Computed values

At the r2SCAN level, CdIn2Se4 in #121 shows an average total dielectric constant (electronic + ionic) of 10.3, an average polar optical phonon energy ħω_po of 23 meV and an average phonon energy of 16 meV. At the r2SCAN level, LiGe2N3 in Cmc21 shows an average total dielectric constant (electronic + ionic) of 9.0, an average polar optical phonon energy ħω_po of 91 meV and an average phonon energy of 57 meV. At the r2SCAN level, Zn2GeSiP4 in I-4 shows an average total dielectric constant (electronic + ionic) of 11.7, an average polar optical phonon energy ħω_po of 48 meV and an average phonon energy of 33 meV.